Calculated properties

Formula; Space group; Case; Theory; Remark; Result
CdCu₂Se₂SnTe₂; No. 42; conduction electrons; r²SCAN + SOC; The undoped crystal's own electrons and holes change the coefficient by 10 μV/K or more up to 10¹⁹ per cm³ at 300 K, up to 10¹⁹ at 600 K and up to 10²⁰ at 900 K, and the second set's often at heavier doping and lower temperature too. Those values hang on the overlap, and on giving electrons and holes the same relaxation time. r2SCAN can close a real gap. HSE06 gives these bands a gap of 0.39 eV; "Seebeck coefficient (1e+18 cm⁻³ doping, 600 K) -37 uV/K; Seebeck coefficient (1e+19 cm⁻³ doping, 600 K) -60 uV/K; Seebeck coefficient (1e+20 cm⁻³ doping, 600 K) -83 uV/K"
C₃H₂CuN₇; No. 14; -; HSE06; -; theoretical band gap 3.64 eV
AgMg₅Rh₂; No. 55; -; r2SCAN; -; ρλ figure of merit along the worst transport axis 16.2 ×10⁻¹⁶ Ω m²
Rb2Sb2Al2O7; P-3m1; (10-11) surface, 12.7 Å film; r2SCAN; -; "avg. NN distance rNN 1.952 Å; film thickness (nucleus to nucleus) 11.64 Å; shortest nearest-neighbor distance 1.652 Å"
Ca₇Ni₄Si₁₃; No. 83; -; r2SCAN; -; electronic DOS at the Fermi energy 0.35 per eV per atom
H₆Mg₂Ru; No. 225; (110) face, outermost layer half a layer of H, subsurface Mg₂RuH₂; r2SCAN; -; surface energy σ 0.81 J/m²
AgCaF₆Sc; No. 102; -; r2SCAN; -; "hull distance 41 meV per atom; cohesive energy 5.11 eV per atom; ρ 3.68 g/cm^3"
RbCuO; I4/mmm; -; PBEsol with ACBN0's U's; -; average ACBN0 Hubbard U on the p orbitals of the most electronegative anion 3.4 eV
LGS; No. 143; conduction electrons; HSE06 + SOC; -; "Seebeck coefficient (1e+18 cm⁻³ doping, 600 K) -469 uV/K; Seebeck coefficient (1e+19 cm⁻³ doping, 600 K) -274 uV/K; Seebeck coefficient (1e+20 cm⁻³ doping, 600 K) -105 uV/K"
As₄Co₆Y; No. 187; -; r2SCAN; -; electronic DOS at the Fermi energy 0.41 per eV per atom
CuO₂Pt; No. 53; temperature: 300, grain: 50; Boltzmann equation in PET-OMat, on a structure that the potential relaxed and DFT didn't; -; mean phonon thermal conductivity κph at 300 K and 50 nm grain size from the Boltzmann transport equation with a machine-learned interatomic potential 10.00 W m-1 K-1
Cu₃In₇; No. 229; neutral Cu-on-In antisite (Cu_In) (4-fold site), 40-atom cell; r²SCAN+D3(BJ)-ATM; -; DOS within ~0.4 eV of EF 0.356 states/eV per atom
AgHg2AlSe4; I-42m; -; r²SCAN+rVV10; -; "hull distance 17 meV per atom; cohesive energy 2.87 eV per atom; ρ 6.66 g/cm^3; formation energy per atom including spin-orbit coupling -0.470 eV per atom"
α-silver vanadium trioxide; -; -; r2SCAN; -; largest ωLO among the polar modes 944 1/cm
AgBiLa₂S₅; No. 62; (101) face, outermost layer 2 S, subsurface S, from the bulk band edges; HSE06; -; surface ionization energy 6.24 eV
YWN3; C2/c; Nb on W's site, in the growth that favours it most; r²SCAN with HSE06 band edges; further charges may be stable; "formation energy (charge +1, Fermi level at VBM) 2.04 eV; formation energy (charge 0, Fermi level at VBM) 2.56 eV; formation energy (charge -1, Fermi level at VBM) 3.17 eV"
ClCsH₆N₂; No. 15; -; r²SCAN+rVV10; -; me* 0.50 mₑ
O₁₀Sn₄Ti; No. 2; (012) face, outermost layer 5 O, subsurface Ti₂Sn₃, from the bulk band edges; HSE06; -; conduction band minimum below the vacuum level 5.21 eV
tetragonal LaOCl; P4/nmm; at 300 K; r2SCAN; -; "v_median of heat carriers along the axis of largest κ 2.1 km/s; median τ of heat-carrying phonons along the κ_max direction 5.7 ps"
a-HfZrAlSiOxNy (Hf:Zr:Al:Si = 68:17:10:5, O:N = 80:20); -; -; r²SCAN+rVV10; a learned potential made the glass; "average Z*(Al) 3.06 e; average Z*(Hf) 4.85 e; average Z*(N) -3.07 e; average Z*(O) -2.49 e; average Z*(Si) 3.48 e; average Z*(Zr) 4.98 e"
ordered Ba₂Si₀.₅Ge₀.₅O₂Se₂; No. 6; -; r2SCAN; -; "wavenumber of the lowest-lying optical phonon at the Brillouin zone centre (negative if imaginary) 45.24 1/cm; mean electronic dielectric constant ε∞ 4.365; orientationally averaged refractive index in the long-wavelength limit 2.089"
ordered Sr₃Sn₀.₅Si₀.₅O; No. 225; -; r²SCAN0; -; theoretical band gap 0.91 eV
Ag₂MgMnO₄; No. 10; -; r²SCAN+U; -; "hull distance 0.0 meV per atom; ρ 6.29 g/cm^3"
Al₁₀Mn₂U; No. 63; -; r2SCAN; -; theoretical electronic band gap Eg with SOC included 0.00 eV